First-principles data

| Formula | Case | Method | Remark | E_form for charge state +2 [eV] | E_form for charge state 0 [eV] |
|---|---|---|---|---|---|
| amorphous InGaZnO (atomic ratio In:Ga:Zn:O = 14.3:14.3:14.3:57.1) | point defect V_O, average over sites, Fermi level at the valence band maximum, referenced to the O₂ molecule | r2SCAN | the same calculation in HSE06 failed its lab check; a learned potential made the glass | -0.24 | 3.68 |